Computed values

Fe3 O6 Sc1 (space group P2_1) / r2SCAN+U / magnetization allowing for noncollinear spins 0.14 T / stabilisation of the most favourable collinear or non-collinear magnetic structure with respect to FM 201 meV per magnetic atom